{"compound": "Os4LaSb12", "space_group": "Im-3, no. 204", "method": "PBE0", "magnetization M [μ_B/atom]": 0.04}